We ran HISS on Sc₃Pd₂Cu [P-3m1, No. 164] and found that its volume of the conventional unit cell (12 atoms) is 214.0 Å³.